Calculations on platinum vanadium oxide (PtVO$_{4}$) (I4$_{1}$md) (at 600 K) with r2SCAN yield a cutoff frequency for 50% of the phonon heat transport in 100 nm grains of 100 cm⁻¹ and a cutoff frequency for 90% of the phonon heat transport in 100 nm grains of 222 cm⁻¹.
With r2SCAN, we obtain for silver copper indium sulfide (AgCuIn$_{2}$S$_{4}$) (I$\bar{4}$) (at 300 K) a cutoff frequency for 50% of the phonon heat transport in 100 nm grains of 35 cm⁻¹ and a cutoff frequency for 90% of the phonon heat transport in 100 nm grains of 96 cm⁻¹.
With r2SCAN+rVV10, we obtain for Ca$_{4}$Te$_{2}$SeS (P2/m) (at 600 K) a cutoff frequency for 50% of the phonon heat transport in 100 nm grains of 61 cm⁻¹ and a cutoff frequency for 90% of the phonon heat transport in 100 nm grains of 129 cm⁻¹.
With r2SCAN, we obtain for copper manganese hafnium sulfide (CuMnHfS$_{4}$) (Imma) (at 300 K) a cutoff frequency for 50% of the phonon heat transport in 100 nm grains of 48 cm⁻¹ and a cutoff frequency for 90% of the phonon heat transport in 100 nm grains of 162 cm⁻¹.